Calculated properties

AgAs2Ba2Li in P-6m2 by DFT-PBEsol => unit cell volume 158.9 Å³, number of atoms in the cell 6, volume per atom 26.49 Å³
Al6TaW in C2/m by PET-OMAD-S (machine-learned potential) => volume of the conventional unit cell (16 atoms) 242.8 Å³, volume per atom 15.17 Å³
S4SiSr2 in P2_1/m by DFT (r2SCAN) => unit cell volume 344.8 Å³, number of atoms in the cell 14
CaCl6Hg2 in Pnnm by r2SCAN+rVV10 => volume of the unit cell (18 atoms) 469.3 Å³